Calculated properties

TaNb2Mo (space group P4/mmm) was studied in r²SCAN, where its number of electrons in occupied 5d states per Ta atom equals 3.9, its centre of gravity of the occupied Ta 5d states with respect to the Fermi energy equals -1.70 eV, its number of electrons in occupied 4d states per Nb atom equals 4.2, its centre of gravity of the occupied Nb 4d states with respect to the Fermi energy equals -1.86 eV, its number of electrons in occupied 4d states per Mo atom equals 5.3 and its centre of gravity of the occupied Mo 4d states with respect to the Fermi energy equals -1.88 eV.
HgCdTeS (space group R3m) was studied in r²SCAN+rVV10, where its number of electrons in occupied 5d states per Hg atom equals 10, its centre of gravity of the occupied Hg 5d states with respect to the Fermi energy equals -7.13 eV, its number of electrons in occupied 4d states per Cd atom equals 10, its centre of gravity of the occupied Cd 4d states with respect to the Fermi energy equals -8.92 eV, its number of electrons in occupied 5s states per Te atom equals 1.9 and its centre of gravity of the occupied Te 5s states with respect to the Fermi energy equals -11.35 eV.
Within r²SCAN+U, Rb2BiCo3F12 (rubidium bismuth cobalt fluoride) (space group C2/m) is found to have a number of electrons in occupied 4p states per Rb atom of 6.0, a mean energy of the filled rubidium 4p states measured from the valence band edge of -9.56 eV, a number of electrons in occupied 6s states per Bi atom of 1.9, a mean energy of the filled bismuth 6s states measured from the valence band edge of -8.84 eV, a number of electrons in occupied 6p states per Bi atom of 0.9 and a mean energy of the filled bismuth 6p states measured from the valence band edge of -5.29 eV.
Within r²SCAN, TaCrGaC (tantalum chromium gallium carbide) (space group P-3m1) is found to have a number of electrons in occupied 4p states per Ga atom of 2.2, a centre of gravity of the occupied Ga 4p states with respect to the Fermi energy of -3.25 eV, a number of electrons in occupied 2p states per C atom of 3.3 and a centre of gravity of the occupied C 2p states with respect to the Fermi energy of -4.79 eV.
BiC3N3H6S6 (space group P-1) was studied in r²SCAN+rVV10, where its number of electrons in occupied 6s states per Bi atom equals 2.0, its mean energy of the filled bismuth 6s states measured from the valence band edge equals -9.48 eV, its number of electrons in occupied 6p states per Bi atom equals 1.9, its mean energy of the filled bismuth 6p states measured from the valence band edge equals -3.05 eV, its number of electrons in occupied 2p states per C atom equals 2.0 and its mean energy of the filled carbon 2p states measured from the valence band edge equals -5.20 eV.
Within r²SCAN, ErCuW2O8 (erbium copper tungsten oxide) (space group P2/c) is found to have a number of electrons in occupied 5d states per Er atom of 1.1, a mean energy of the filled erbium 5d states measured from the valence band edge of -5.86 eV, a number of electrons in occupied 3d states per Cu atom of 9.7, a mean energy of the filled copper 3d states measured from the valence band edge of -0.81 eV, a number of electrons in occupied 5d states per W atom of 3.1 and a mean energy of the filled tungsten 5d states measured from the valence band edge of -6.67 eV.
KNaCdO2 (space group C2/c) was studied in r²SCAN, where its number of electrons in occupied 3p states per K atom equals 6.0, its mean energy of the filled potassium 3p states measured from the valence band edge equals -13.16 eV, its number of electrons in occupied 4d states per Cd atom equals 10, its mean energy of the filled cadmium 4d states measured from the valence band edge equals -6.75 eV, its number of electrons in occupied 2p states per O atom equals 5.3 and its mean energy of the filled oxygen 2p states measured from the valence band edge equals -1.21 eV.
Ag4BiSb (silver bismuth antimonide) (space group F-43m) was studied in r²SCAN, where its number of electrons in occupied 5s states per Sb atom equals 1.9, its centre of gravity of the occupied Sb 5s states with respect to the Fermi energy equals -8.92 eV, its number of electrons in occupied 5p states per Sb atom equals 3.4 and its centre of gravity of the occupied Sb 5p states with respect to the Fermi energy equals -3.13 eV.
the Mg-Cu-Au compound Mg3CuAu6 (space group P21/m) was studied in r²SCAN, where its number of electrons in occupied 3d states per Cu atom equals 9.8, its centre of gravity of the occupied Cu 3d states with respect to the Fermi energy equals -2.48 eV, its number of electrons in occupied 5d states per Au atom equals 9.8 and its centre of gravity of the occupied Au 5d states with respect to the Fermi energy equals -4.84 eV.
Within r²SCAN+rVV10, TlAgCeBr6 (thallium silver cerium bromide) (space group P-31c) is found to have a number of electrons in occupied 4f states per Ce atom of 1.0, a mean energy of the filled cerium 4f states measured from the valence band edge of -1.44 eV, a number of electrons in occupied 4p states per Br atom of 5.3 and a mean energy of the filled bromine 4p states measured from the valence band edge of -2.22 eV.
Within r²SCAN, ZnSiTeO6 (space group P-31c) is found to have a number of electrons in occupied 5p states per Te atom of 1.3, a mean energy of the filled tellurium 5p states measured from the valence band edge of -5.44 eV, a number of electrons in occupied 2p states per O atom of 5.1 and a mean energy of the filled oxygen 2p states measured from the valence band edge of -2.75 eV.
Within r²SCAN, the La-Rh-Ga compound La5RhGa2 (space group Pbam) is found to have a number of electrons in occupied 4s states per Ga atom of 1.2, a centre of gravity of the occupied Ga 4s states with respect to the Fermi energy of -5.65 eV, a number of electrons in occupied 4p states per Ga atom of 2.2 and a centre of gravity of the occupied Ga 4p states with respect to the Fermi energy of -1.03 eV.
TiRhSi (titanium rhodium silicide) (space group P21/m) was studied in r²SCAN, where its number of electrons in occupied 3d states per Ti atom equals 2.9, its centre of gravity of the occupied Ti 3d states with respect to the Fermi energy equals -1.90 eV, its number of electrons in occupied 4d states per Rh atom equals 8.4, its centre of gravity of the occupied Rh 4d states with respect to the Fermi energy equals -3.27 eV, its number of electrons in occupied 3p states per Si atom equals 3.0 and its centre of gravity of the occupied Si 3p states with respect to the Fermi energy equals -3.69 eV.
Within r²SCAN, IrPt3B2 (iridium platinum boride) (space group C2/m) is found to have a number of electrons in occupied 5d states per Ir atom of 7.9, a centre of gravity of the occupied Ir 5d states with respect to the Fermi energy of -3.85 eV, a number of electrons in occupied 5d states per Pt atom of 8.9, a centre of gravity of the occupied Pt 5d states with respect to the Fermi energy of -3.89 eV, a number of electrons in occupied 2p states per B atom of 2.5 and a centre of gravity of the occupied B 2p states with respect to the Fermi energy of -5.66 eV.
La2Ru2Ge2B (space group C2/m) was studied in r²SCAN, where its number of electrons in occupied 5d states per La atom equals 2.0, its centre of gravity of the occupied La 5d states with respect to the Fermi energy equals -2.47 eV, its number of electrons in occupied 4f states per La atom equals 0.2, its centre of gravity of the occupied La 4f states with respect to the Fermi energy equals -1.94 eV, its number of electrons in occupied 4d states per Ru atom equals 7.3 and its centre of gravity of the occupied Ru 4d states with respect to the Fermi energy equals -2.65 eV.
the Ba-Bi compound Ba5Bi2 (space group C2/c) was studied in r²SCAN+rVV10, where its number of electrons in occupied 5p states per Ba atom equals 6.0, its mean energy of the filled barium 5p states measured from the valence band edge equals -14.58 eV, its number of electrons in occupied 6s states per Bi atom equals 1.9, its mean energy of the filled bismuth 6s states measured from the valence band edge equals -10.45 eV, its number of electrons in occupied 6p states per Bi atom equals 4.9 and its mean energy of the filled bismuth 6p states measured from the valence band edge equals -2.01 eV.
Within r²SCAN, YCo2P2 (yttrium cobalt phosphide) (space group P4/nmm) is found to have a number of electrons in occupied 4d states per Y atom of 2.3, a number of electrons in occupied 3d states per Co atom of 8.0, a centre of gravity of the occupied Co 3d states with respect to the Fermi energy of -2.06 eV, a number of electrons in occupied 3p states per P atom of 3.7 and a centre of gravity of the occupied P 3p states with respect to the Fermi energy of -4.79 eV.
Within r²SCAN, Ag4CuSn3Se8 (space group C2/m) is found to have a number of electrons in occupied 4d states per Ag atom of 9.8, a centre of gravity of the occupied Ag 4d states with respect to the Fermi energy of -4.01 eV, a number of electrons in occupied 3d states per Cu atom of 9.6, a centre of gravity of the occupied Cu 3d states with respect to the Fermi energy of -2.68 eV, a number of electrons in occupied 5s states per Sn atom of 1.6 and a centre of gravity of the occupied Sn 5s states with respect to the Fermi energy of -6.85 eV.
Within r²SCAN+rVV10, Bi4GeTe6S (space group P-3m1) is found to have a number of electrons in occupied 6s states per Bi atom of 2.0, a mean energy of the filled bismuth 6s states measured from the valence band edge of -10.81 eV, a number of electrons in occupied 6p states per Bi atom of 2.6, a number of electrons in occupied 4s states per Ge atom of 1.9, a mean energy of the filled germanium 4s states measured from the valence band edge of -7.10 eV and a number of electrons in occupied 4p states per Ge atom of 2.1.
the Y-Ir-Pt-In compound Y3Ir2PtIn3 (space group P-62m) was studied in r²SCAN, where its number of electrons in occupied 5s states per In atom equals 1.1, its centre of gravity of the occupied In 5s states with respect to the Fermi energy equals -6.11 eV, its number of electrons in occupied 5p states per In atom equals 2.2 and its centre of gravity of the occupied In 5p states with respect to the Fermi energy equals -2.94 eV.
Within r²SCAN+rVV10, RbYZnBr6 (rubidium yttrium zinc bromide) (space group P312) is found to have a number of electrons in occupied 4p states per Rb atom of 6.0, a mean energy of the filled rubidium 4p states measured from the valence band edge of -8.90 eV, a number of electrons in occupied 4d states per Y atom of 1.6, a number of electrons in occupied 3d states per Zn atom of 10, a mean energy of the filled zinc 3d states measured from the valence band edge of -5.21 eV and a number of electrons in occupied 4p states per Br atom of 5.5.
Y3Rh9GeB2 (space group P-3m1) was studied in r²SCAN, where its number of electrons in occupied 4p states per Ge atom equals 2.7, its centre of gravity of the occupied Ge 4p states with respect to the Fermi energy equals -4.02 eV, its number of electrons in occupied 2p states per B atom equals 2.4 and its centre of gravity of the occupied B 2p states with respect to the Fermi energy equals -4.56 eV.
Within r²SCAN, Cr3GaC2 (chromium gallium carbide) (space group P63/mmc) is found to have a number of electrons in occupied 2p states per C atom of 3.3 and a centre of gravity of the occupied C 2p states with respect to the Fermi energy of -4.38 eV.
Fe2(C2O4)(HPO4)2·4H2O (space group P21/c) was studied in r²SCAN+U+rVV10, where its number of electrons in occupied 3d states per Fe atom equals 5.6, its mean energy of the filled iron 3d states measured from the valence band edge equals -5.52 eV, its number of electrons in occupied 1s states per H atom equals 0.4, its mean energy of the filled hydrogen 1s states measured from the valence band edge equals -6.73 eV, its number of electrons in occupied 2p states per C atom equals 1.8 and its mean energy of the filled carbon 2p states measured from the valence band edge equals -6.41 eV.